We ran r²SCAN on La3Pd6Sn5 (space group Pmmn) and found that its E_above_hull is 19 meV/atom, its atomisation energy per atom is 4.62 eV per atom, its DOS at EF is 0.48 per eV per atom, its Sommerfeld parameter γ from the bare DOS at EF is 16.0 mJ/(mol K²), its density ρ is 8.80 g cm⁻³ and its energy of formation including the spin-orbit interaction is -0.850 eV per atom.